Computed values

Calculations on Ti3W2Ru in P4/mmm with HSE (remark: without LO-TO splitting) yield an ω_max(Γ) of 329 cm^-1. Calculations on orthorhombic MgRuO4 in Pnc2 (biaxial ε∥ = +1.6%, (001) plane) with HSE (remark: doubtful: it relaxed to a cell whose proportions differ from the given one's by over 8%) yield a computed min. direct gap of 1.096 eV, an elastic strain energy of 3.928 meV per atom and an average in-plane stress (tensile positive) of 3.645 GPa. With r2SCAN+rVV10, we obtain for a trigonal Ag2F(10-10)/monoclinic TiO(20-1) junction a work of separation of 2.56 J m-2, a shortest interfacial contact distance of 1.89 Å and a work function of Ag2F minus that of TiO of 2.16 eV. Calculations on Ce2Co2PbGeH2 in P4mm with SevenNet-l3i5 (machine-learned potential) (remark: without LO-TO splitting) yield an ω_max(Γ) of 906 cm^-1. With r2SCAN+rVV10 with HSE06 band edges, we obtain for tetragonal CuGaS2(110) with a cubic BN(110) overlayer a VBM of BN relative to CuGaS2 of -1.73 eV and a CBM of BN relative to CuGaS2 of 1.88 eV. With r2SCAN+rVV10, we obtain for RbLiOsBr6 in P312 a magnitude of ms(Os) with SOC of 1.14 μ_B. Calculations on a sheet of ZrS2I2 with HSE yield a lattice parameter a of 7.365 Å, a unit-cell parameter b of 12.42 Å and a z_max − z_min of the atomic positions of 3.954 Å. With HSE, we obtain for trigonal SrVAsO6 in P-31c a computed direct gap Eg^dir of 3.19 eV and a computed band gap including spin-orbit coupling of 3.15 eV. Calculations on orthorhombic Rh3PdGa2 in Pmc2_1 with r²SCAN yield an elastic stiffness C44 of 52.7 GPa, an elastic stiffness C55 of 74.7 GPa and an elastic stiffness C66 of 89.0 GPa. Calculations on tetragonal ZrMnRh4Zn2 in P4/mmm with r²SCAN yield an electric field gradient Vzz at Zr of -0.16 ×10²¹ V/m², an asymmetry parameter η of the Zr EFG tensor of 0.04, an absolute value of the nuclear quadrupole coupling constant of zirconium of 0.688 MHz, a highest NQR transition frequency for Zr of 0.206 MHz, an electric field gradient Vzz at Mn of -0.49 ×10²¹ V/m² and an asymmetry parameter η of the Mn EFG tensor of 0.88. Calculations on orthorhombic Sc6RhZn2 in Immm with r²SCAN yield an average Bader volume per Sc atom of 15.4 Å³, an average Bader volume per Rh atom of 38.0 Å³ and an average Bader volume per Zn atom of 26.2 Å³. Calculations on trigonal BiInMoO6 in P-31c with HSE yield a computed direct gap Eg^dir of 1.98 eV, a computed band gap including spin-orbit coupling of 1.53 eV and a computed Eg^dir (with SOC) of 1.90 eV.